Calculated properties

CoAl(110) on TaN-ended TaN(10−11) (tungsten carbide structure) by r²SCAN+rVV10 => separation work 3.32 J/m2, Wad (capped at 2γ_metal) 3.32 J/m2, contact angle (CA) 76 deg, interlayer distance at the interface 2.00 angstrom
Zn2Sn2O5 (Cmcm, #63), spin-restricted by r²SCAN+U+rVV10 => density ρ 6.44 g/cm^3